DFT results

compound	method	remark	result
Nb3Sn(111) on Sb2Te2Se(0001)	r2SCAN+rVV10	this method failed a lab check: work of separation	work of separation (WoS) 2.57 J/m2
CaF2(111) on BaTe3(100)	r2SCAN+rVV10	-	work of separation (WoS) 0.201 J/m2; minimum distance across the interface d_min 2.57 Å; dipole-induced potential shift at the interface -0.736 eV
ScAl3(100) on YAg(100)	r2SCAN+rVV10	-	work of separation (WoS) 2.56 J/m2; minimum distance across the interface d_min 2.84 Å; Φ(ScAl3) − Φ(YAg) 1.02 eV
KErTe2(0001) on OsP2(010)	r2SCAN+rVV10	-	work of separation (WoS) 0.36 J/m2; minimum distance across the interface d_min 3.22 Å; dipole-induced potential shift at the interface -2.82 eV